Simulation summary

formula, space group, method, avg. NN distance at the Mo site (6 neighbors) [angstrom]
Mo2SSe3, C2/m, r²SCAN+rVV10, 2.514